{"formula": "tetragonal Sr₃ZnON₂", "sg": "P4/mmm", "case": "temperature: 600", "xc": "PET-MAD, anharmonic (SCPH), on a structure that the potential relaxed and DFT didn't", "vibrational entropy at 600 K by SCPH in a learned potential [J/(mol K)]": 306.6, "temperature from which it is stable by SCPH in a learned potential [K]": 0.0, "anharmonicity σ, without zero-point motion, at 600 K by SCPH in a learned potential": 0.30}
{"formula": "Ba3ZnON2", "sg": "P4/mmm", "case": "temperature: 600", "xc": "PET-MAD, anharmonic (SCPH), on a structure that the potential relaxed and DFT didn't", "vibrational entropy at 600 K by SCPH in a learned potential [J/(mol K)]": 351.4, "temperature from which it is stable by SCPH in a learned potential [K]": 0.0, "anharmonicity σ, without zero-point motion, at 600 K by SCPH in a learned potential": 0.36}